Computed values

1. K2 O9 Si4 (C2): DFT-r2SCAN unit-cell volume 480.3 Å³, number of atoms in the cell 30
2. mercury zinc telluride (HgZnTe<sub>2</sub>) (P3m1): DFT-PBE volume of the unit cell 132.4 Å³, number of formula units Z 1
3. tantalum cobalt silicide (Ta<sub>4</sub>Co<sub>5</sub>Si<sub>3</sub>) (C2/m): DFT-r2SCAN unit cell volume 302.9 Å³, number of formula units Z 2
4. As1 Ni2 Si1 (Pmn2<sub>1</sub>): MACE-MPA-0 (machine-learned potential) unit cell volume (8 atoms) 105.3 Å³, volume per atom 13.16 Å³
5. O9 Ra1 Si4 (P-6c2): DFT-r2SCAN cell volume (28 atoms) 350.6 Å³
6. W<sub>2</sub>IrNi intermetallic (Pmm2): DFT-PBEsol volume of the conventional unit cell (Z = 1) 55.76 Å³
7. HfIr<sub>2</sub>Cu intermetallic (P4/mmm): LAK volume of the unit cell 61.12 Å³, number of formula units Z 1, volume per atom 15.28 Å³
8. Cd2 S1 Se1 (P3m1): DFT-HSE06 conventional cell volume (4 atoms) 108.8 Å³
9. Ge1 S3 Se1 Sn1 (P1): DFT-r2SCAN unit-cell volume 165.2 Å³, number of atoms in the cell 6
10. WMo intermetallic (C2/m): MACE-MPA-0 (machine-learned potential) cell volume V 190.3 Å³, number of atoms in the cell 12
11. calcium copper sulfide (CaCuS<sub>2</sub>) (P4/mmm): MACE-MPA-0 (machine-learned potential) unit-cell volume (Z = 1) 81.18 Å³
12. NbGe2 (I4/mmm): DFT-PBEsol volume of the conventional unit cell (6 atoms) 95.61 Å³, volume per atom 15.94 Å³